## beryllium copper tin telluride (BeCu2SnTe4) (#82)
GGA-PBEsol results
cell volume V (Z = 2): 422.6 Å³

## scandium telluride (Sc2Te3) (#11)
r²SCAN results
unit cell volume: 306.7 Å³
number of atoms in the cell: 10

## scandium zinc tin nitride (Sc2ZnSnN4) (#6)
r²SCAN results
unit cell volume (Z = 1): 112.2 Å³

## VI2Br (#63)
r2SCAN+rVV10 results
volume of the unit cell (Z = 4): 524.8 Å³

## L10 AuCu (P4/mmm)
GGA-PBE results
unit cell volume (2 atoms): 30.01 Å³

## yttrium platinum boride (YPt3B) (#99)
r²SCAN results
cell volume V (Z = 1): 79.05 Å³

## intermetallic CuInSn (#216)
PET-OMAD-S (machine-learned potential) results
conventional cell volume (Z = 4): 251.8 Å³

## Sn3Bi2Se3Te3 (#12)
MACE-MPA-0 (machine-learned potential) results
unit cell volume (22 atoms): 696.9 Å³
volume per atom: 31.68 Å³